DFT results

Cr1 P4 V3 (Pm, #6) by PBEsol+DMFT → Sommerfeld coefficient 12.568 mJ/(mol K²)
Se8 V3 W1 (Cm, #8) by PBEsol+DMFT → Sommerfeld coefficient 39.55 mJ/(mol K²)
Co1 Rh4 (I4/m, #87) by PBEsol+DMFT → Sommerfeld coefficient 34.485 mJ/(mol K²)
Ti₂N (dititanium nitride) (Cmcm, #63) by PBEsol+DMFT → Sommerfeld coefficient 4.698 mJ/(mol K²)
Co1 Cu1 Pt2 (P4/mmm, #123) by PBEsol+DMFT → Sommerfeld coefficient 48.52 mJ/(mol K²)
Hf2NbTe2 (I4/mmm) by PBEsol+DMFT → Sommerfeld coefficient 5.845 mJ/(mol K²)
ordered TiGe₀.₅Si₁.₅ (P4/nmm, #129) by PBEsol+DMFT → Sommerfeld coefficient 6.153 mJ/(mol K²)
Co1 La3 Sn1 (Pm3̄m, #221) by PBEsol+DMFT → Sommerfeld coefficient 9.635 mJ/(mol K²)
C11b molybdenum digermanide (MoGe2), uniaxial strain ε = -1.6% along [001] by PBEsol+DMFT → Sommerfeld coefficient 0.792 mJ/(mol K²)
ZrNi2P2 (I4/mmm), -1% biaxial strain in the (100) plane by PBEsol+DMFT → Sommerfeld coefficient 3.400 mJ/(mol K²)
Cu1 Ni1 Sb2 (P3̄m1, #164) by PBEsol+DMFT → Sommerfeld coefficient 3.788 mJ/(mol K²)
Ge1 Pd2 Si1 Ta2 (Pmc2₁, #26) by PBEsol+DMFT → Sommerfeld coefficient 7.740 mJ/(mol K²)
Ca2Ir2Ni (Immm) by PBEsol+DMFT → Sommerfeld coefficient 7.460 mJ/(mol K²)
Co2 Cr1 Ru1 (I4̄m2, #119) by PBEsol+DMFT → Sommerfeld coefficient 18.368 mJ/(mol K²)
Ni3 Rh2 (Immm, #71) by PBEsol+DMFT → Sommerfeld coefficient 32.355 mJ/(mol K²)
TiAl5 (R-3c) by PBEsol+DMFT → Sommerfeld coefficient 10.986 mJ/(mol K²)
Ge1 O4 Si1 V2 (R3̄m, #166), (1,1) superlattice by PBEsol+DMFT → Sommerfeld coefficient 34.408 mJ/(mol K²)
Pd3 Se2 (Cmcm, #63) by PBEsol+DMFT → Sommerfeld coefficient 7.490 mJ/(mol K²)
Co2NiGa (P4/mmm) by PBEsol+DMFT → Sommerfeld coefficient 68.12 mJ/(mol K²)
Er1 Ge2 Ni2(100) (I4/mmm, #139), 4.0 Å slab by PBEsol+DMFT → Sommerfeld coefficient 10.620 mJ/(mol K²)
Ba1 O6 Ru2 Sr1 (P6₃/mmc, #194), at 6 GPa by PBEsol+DMFT → Sommerfeld coefficient 36.95 mJ/(mol K²)
Co2Ag3Al3 (P4/mmm), at 2.5 GPa by PBEsol+DMFT → Sommerfeld coefficient 18.736 mJ/(mol K²)
P1 Sc1 Ti1 (P4/nmm, #129) by PBEsol+DMFT → Sommerfeld coefficient 8.835 mJ/(mol K²)
Au3 Ni1 (P4/mmm, #123) by PBEsol+DMFT → Sommerfeld coefficient 7.476 mJ/(mol K²)